First-principles data

At the r2SCAN+rVV10 level, Ba3Ge2Bi3(OH)3 in C2/m, No. 12 shows a volumetric mass density of 6.16 g/cm^3, an energy relative to competing phases of 173 meV atom⁻¹ and a cohesive energy (E_coh) of 3.87 eV per atom.
According to r²SCAN, half-Heusler FeTiTe has a volumetric mass density of 7.70 g/cm^3, an energy relative to competing phases of 150 meV atom⁻¹ and a cohesive energy (E_coh) of 4.28 eV per atom.